Calculated properties

| Formula | Symmetry | Theory | Unit cell volume [Å³] | Number of atoms in the cell |
|---|---|---|---|---|
| In3Al | Cmmm | PET-MAD-S 1.6 (machine-learned potential) | 188.6 | 8 |